Calculated properties

- Pb2RbI4Br [C2/m, monoclinic], (001) surface: r²SCAN+rVV10 (remark: about 1.5 eV more on a face of like energy) surface semi-local DFT electron affinity (EA) 2.92 eV, surface semilocal ionization energy 5.24 eV
- Sr3Ge2B6O16 [P-1, triclinic], (011) surface: r²SCAN+rVV10 surface semi-local DFT electron affinity (EA) 1.77 eV, surface semilocal ionization energy 7.09 eV